{"formula": "SrLa2ZrO6", "sg": "R3", "xc": "r2SCAN with spin–orbit coupling", "E_g (r2SCAN+SOC) [eV]": 4.69}
{"formula": "CsInCl2F2", "sg": "P4/mmm", "xc": "r2SCAN with spin–orbit coupling", "E_g (r2SCAN+SOC) [eV]": 4.17}
{"formula": "BaAgScTe3", "sg": "P2_1/m", "xc": "r2SCAN with spin–orbit coupling", "E_g (r2SCAN+SOC) [eV]": 0.42}
{"formula": "Tl2CdSe4", "sg": "I-4", "xc": "r2SCAN with spin–orbit coupling", "E_g (r2SCAN+SOC) [eV]": 0.40, "expt.": "band gap 0.84 eV (thiogallate type)"}
{"formula": "C14H14AgN5O2", "sg": "P2/c", "xc": "r2SCAN with spin–orbit coupling", "E_g (r2SCAN+SOC) [eV]": 1.43}
{"formula": "C13H10CdCl2N6", "sg": "P-1", "xc": "r2SCAN with spin–orbit coupling", "E_g (r2SCAN+SOC) [eV]": 2.88}
{"formula": "Ag5AuF6", "sg": "C2/m", "xc": "r2SCAN with spin–orbit coupling", "E_g (r2SCAN+SOC) [eV]": 0.70}
{"formula": "AgCu3Cl4", "sg": "I-42m", "xc": "r2SCAN with spin–orbit coupling", "E_g (r2SCAN+SOC) [eV]": 0.70}